According to r²SCAN, Ag3Zn8 in C2/m has a width of the hyperbolic region of 0.00 eV and a mean interband ε″ (800–2500 nm) of 47.

At the r²SCAN level, La$_{4}$Ag$_{3}$Sn in I4/mmm shows a width of the hyperbolic region of 0.00 eV and a mean interband ε″ (800–2500 nm) of 34.

According to r²SCAN+rVV10, gallium bismuthide in P4/nmm has a width of the hyperbolic region of 0.16 eV and a mean interband ε″ (800–2500 nm) of 34.